First-principles data

With DFT (r2SCAN), we obtain for Sn3ScMg2 (Cmmm) a lattice constant a of 4.513 Å, a lattice constant b of 14.46 Å, a lattice constant c of 4.217 Å, a density of 5.428 g/cm³, a mean distance to the nearest neighbour of 3.088 Å and a shortest distance between two atoms of 3.088 Å.

With DFT (r2SCAN), we obtain for Rb5IrO6 (C2/m) a volume of 19 Å³ per atom.

Calculations on hole transport in TlC4O2F2 (P-1) with r2SCAN + spin-orbit coupling yield a highest power factor over relaxation time (300 K) of 11 ×10¹⁰ W/(m K² s) and a highest power factor over relaxation time (900 K) of 19 ×10¹⁰ W/(m K² s).

Calculations on Ba2MnP2O8 (P2_1/c) with r2SCAN+U yield a net magnetic moment of 0.0 μB per atom.

With PET-OMat-S (machine-learned potential), we obtain for ZnHgMg2S4 (R3m) an elastic constant C44 of 17.83 GPa and a Poisson's ratio (Hill average) of 0.337.

Calculations on Rb2LiBaCl5 (Cmc21) with hybrid DFT (HSE06) yield a calculated band gap of 6.4 eV.

With r2SCAN+rVV10, we obtain for In2TeSe4 (I4/m) a percent change of axes for 1 percent of volume (a) of 0.40 and a percent change of axes for 1 percent of volume (c) of 0.19.

With r2SCAN+rVV10, we obtain for BiZnRb (P6_3/mmc) a formation energy of -0.4 eV per atom.

With HSE06+D3, we obtain for Cd3Te2Se (Cc) a calculated least direct gap of 1.55 eV, a calculated band gap with spin-orbit coupling of 1.31 eV, a density of 5.91 g/cm³ and an energy above competing phases of 7 meV/atom.

Calculations on GaTe on Bi2Te3 with r2SCAN+rVV10 yield a binding energy of 12.82 meV/Å², a spacing of 3.718 Å and an interface dipole of -0.071 eV.

With DFT (r2SCAN), we obtain for the Mg(Si)-C(Si) complex in β-Si3N4 (remark: the host may rearrange around C_Si–Mg_Si(+1)) a transition level above valence band (+1/0) of 0.01 eV.

With HSE06+D3, we obtain for BiSeBr (P6_3mc) (+2.25% (0001) biaxial strain) a calculated band gap of 1.9 eV. Experimentally, unstrained BiSeBr (Pnma) has an optical gap of 1.54 eV (light polarised E perpendicular to c).

Calculations on Mg6SrGe2 (P4/mmm) with DFT (r2SCAN) yield a plasma frequency of 4.79 eV, a rms Fermi velocity of 8.48 ×10⁵ m/s, a resistivity times mean free path of 19.1 ×10⁻¹⁶ Ω m², a lowest plasma frequency of 4.58 eV, a highest plasma frequency of 5.17 eV and a resistivity times mean free path along best axis of 17.2 ×10⁻¹⁶ Ω m².

Calculations on Mo2WS6 (P3m1) with r2SCAN+rVV10 yield an electrons per atom (filled shells, W 5d) of 4.9, an electrons per atom (filled shells, Mo 4d) of 5.1, a band centre from the valence band top (filled shells, Mo 4d) of -3.69 eV, an electrons per atom (filled shells, S 3p) of 4.3 and a band centre from the valence band top (filled shells, S 3p) of -3.96 eV.

Calculations on IrRhMgGe (F-43m) with DFT (r2SCAN) yield an absorption of a small sphere in water (400 to 700 nm) of 15 μm²/μm³ and an absorption of a small sphere in water (700 to 1350 nm) of 5.8 μm²/μm³.

With DFT (r2SCAN), we obtain for Ti3Pd5 (P4/mmm) a highest mode slope of 2.6 cm-1/GPa, a highest mode Gruneisen parameter of 1.72, a least Gruneisen parameter of modes from 50 cm-1 of 1.72 and a bulk modulus of 176 GPa.

With DFT (r2SCAN), we obtain for In2(CN2)3 (R-3c) an electrons per atom (filled shells, In 5s) of 0.6, a band centre from the valence band top (filled shells, In 5s) of -6.48 eV, an electrons per atom (filled shells, In 5p) of 0.9, a band centre from the valence band top (filled shells, In 5p) of -5.18 eV, an electrons per atom (filled shells, C 2p) of 1.9 and a band centre from the valence band top (filled shells, C 2p) of -4.71 eV.

With DFT (r2SCAN), we obtain for Al3ZnSr2 (Cm) a bulk modulus of 45 GPa.

Calculations on ScYN2 (P4/mmm) (superlattice with 3/3 periodicity) with DFT (r2SCAN) yield a density of 5.102 g/cm³, a mean distance to the nearest neighbour of 2.271 Å, a lattice constant a of 3.349 Å, a lattice constant c of 14.09 Å, a mean distance from Sc to its 6 nearest neighbours of 2.324 Å and a mean distance from Y to its 6 nearest neighbours of 2.399 Å.

Calculations on BaSr2RuO5 (Immm) with DFT (r2SCAN) yield a mean Bader basin volume (Ba) of 24.0 Å³, a mean Bader basin volume (Sr) of 16.6 Å³, a mean Bader basin volume (Ru) of 10.4 Å³ and a mean Bader basin volume (O) of 13.9 Å³.

With DFT (r2SCAN), we obtain for Ba2YAlTe5 (Cmc21) a r2SCAN gap without the coupling of 1.40 eV.

Calculations on the (0001) surface of 6H-BaFeO3 (P63/mmc) (ending in half a plane of Fe over 3 O) with DFT (r2SCAN) yield a work function of 3.4 eV.

Calculations on Ga0.36Sn0.24In0.2Zn0.2O1.52 glass with r2SCAN+rVV10 (remark: a learned potential made the glass) yield a Cahill-Pohl minimum thermal conductivity at 300 K of 0.95 W/(m K), a Cahill-Pohl minimum thermal conductivity at high temperature of 1.1 W/(m K), a longitudinal speed of sound of 5.14 km/s and a transverse speed of sound of 2.63 km/s.

With DFT (r2SCAN), we obtain for the neutral point defect v(Pd) in PdBaGe (P2_13) (at the Pd-rich extreme) a unrelaxed formation energy of 2.13 eV and a change of net moment of 0.0 μB.

Calculations on RhRuTaMg (F-43m) with DFT (r2SCAN) yield a plasma energy of 1.7 eV, a root mean square Fermi speed of 0.46 ×10⁶ m/s, a coupling weighted logarithmic mean phonon energy of 19 meV, a coupling weighted root mean square phonon energy of 22 meV, a lambda times mean square phonon energy of 18 meV² and a phonon energy below which half of lambda lies of 21 meV.

With DFT (r2SCAN), we obtain for Zn3Au2Cu3 (Pmmm) a mean Bader charge (Cu) of 0.10 e, a mean Bader charge (Au) of -0.75 e and a mean Bader charge (Zn) of 0.40 e.

Calculations on Bi2O3 (P4_2/nmc) with DFT (r2SCAN) yield an electron mass (in the ab plane) of 0.31 m_e and an electron mass (along c) of 0.38 m_e.

With DFT (r2SCAN), we obtain for ULiN2 (I4_1/amd) (at 300 kelvin) a cubic forces at classical thermal displacements percent of harmonic of 12, a four phonon percent of heat carrying phonons scattering of 4 and a tunnelling percent of conductivity of 3.

Calculations on the point defect Sb(N) in β-TaNO (1 in every 16 substituted) with DFT (PBEsol) (remark: doubtful: the cell isn't fully relaxed) yield a substitution energy of 9.0 eV.

Calculations on InZnHfSc (P4mm) with DFT (r2SCAN) yield a volume of 20 Å³ per atom.

Calculations on ZnPtSc2 (Fm-3m) with DFT (r2SCAN) yield an elastic constant (C11) of 164 GPa, an elastic constant (C12) of 92.7 GPa and an elastic constant (C44) of 62.0 GPa.

Calculations on the point defect Si(Al) in AlGaSr2Se5 (Cmc2_1) (at the chemical potential limit most favorable to the defect) with r2SCAN+rVV10 with HSE06 band edges yield a formation energy with Fermi level at valence band top (charge +1) of -0.31 eV, a formation energy with Fermi level at valence band top (charge 0) of 0.82 eV and a formation energy with Fermi level at valence band top (charge -1) of 2.31 eV.